Computed values

Within r²SCAN, CaTiSeO6 (P-31c) is found to have a principal component of the electric field gradient at the calcium site of -1.37 ×10²¹ V/m², a η of the EFG at Ca of 0.00, a magnitude of e²qQ/h at the Ca site of 1.35 MHz, a highest Ca NQR frequency of 0.290 MHz, a principal component of the electric field gradient at the titanium site of 3.25 ×10²¹ V/m² and a η of the EFG at Ti of 0.00.
Within r2SCAN+U, CeU2O6 (P-3m1) is found to have a calculated band gap including spin-orbit coupling of 0.00 eV.
Within r2SCAN+rVV10, orthorhombic LaScC (lanthanum scandium carbide) (Pmmn) is found to have a ΔE<sub>hull</sub> of 50 meV atom⁻¹, an atomization energy per atom of 5.78 eV/atom and a theoretical density of 4.71 g/cm³.
Within GGA-PBEsol, orthorhombic ordered Co<sub>2</sub>Si<sub>0.5</sub>Ge<sub>0.5</sub> (Pmc2<sub>1</sub>) (same cell size and shape as Ru<sub>4</sub>SiGe) is found to have a calculated bandgap of 0.00 eV.